We ran r2SCAN+rVV10 with HSE06 band edges on Sb on the Sn site in Zn<sub>2</sub>SnSe<sub>4</sub> (I-4, #82) (growth conditions giving the lowest defect formation energy) and found that its defect formation energy at mid-gap is 0.75 eV.
When N on the Te site in Li<sub>8</sub>N<sub>2</sub>Te (I4<sub>1</sub>md, #109) (growth conditions giving the lowest defect formation energy) is calculated with r2SCAN with HSE06 band edges, the defect formation energy at mid-gap is 1.80 eV.
When Hg on Cd's site in HgCd2SeS2 (Cmc21) (in the growth that favours it most) is calculated with r2SCAN+rVV10 with HSE06 band edges, the defect formation energy at mid-gap is 0.05 eV.
When In on the Zn site in ZnPdF<sub>6</sub> (R-3, #148) (growth conditions giving the lowest defect formation energy) is calculated with r2SCAN with HSE06 band edges (remark: further charges may be stable), the defect formation energy at mid-gap is 0.03 eV.
We ran r2SCAN with HSE06 band edges on Se on S's site in Mg2SeS (P3m1) (in the growth that favours it most) (remark: Its formation energy is below zero at every Fermi level, so either the crystal takes up this defect in bulk, or a competing phase that would limit it isn't listed) and found that its defect formation energy at mid-gap is -0.11 eV.
When interstitial Au in Au<sub>2</sub>(SeO<sub>3</sub>)<sub>2</sub>(SeO<sub>4</sub>) (Cmc2<sub>1</sub>, #36) (chemical potentials set by the host's decomposition products) is calculated with r2SCAN+rVV10 with HSE06 band edges (remark: further charges may be stable), the defect formation energy at mid-gap is 0.82 eV.
When Zr on Y's site in hexagonal Y2O2S (P-3m1) (in the growth that favours it most) is calculated with r2SCAN with HSE06 band edges, the defect formation energy at mid-gap is -0.61 eV.
When Li on the Cd site in Cd<sub>4</sub>Te<sub>3</sub>Se (P-43m, #215) (growth conditions giving the lowest defect formation energy) is calculated with r2SCAN+rVV10 with HSE06 band edges, the defect formation energy at mid-gap is 0.42 eV.
When O vacancy in BaSm2PtO5 (P4/mbm) (site 2b at 0 0 0.5, in the growth that favours it most) is calculated with r2SCAN with HSE06 band edges (remark: further charges may be stable), the defect formation energy at mid-gap is 2.17 eV.
When As on the Cr site in scheelite-type strontium chromate (growth conditions giving the lowest defect formation energy) is calculated with r2SCAN with HSE06 band edges, the defect formation energy at mid-gap is 1.16 eV.
When P on the C site in rhombohedral boron carbide (R-3m, #166) (Wyckoff 3a (0, 0, 0), at the chemical potential limit that most favors the defect) is calculated with r2SCAN with HSE06 band edges, the defect formation energy at mid-gap is 2.96 eV.
We ran r2SCAN with HSE06 band edges on a N vacancy defect in Ga<sub>27</sub>As<sub>26</sub>N (P1, #1) (growth conditions giving the lowest defect formation energy) and found that its defect formation energy at mid-gap is 1.25 eV.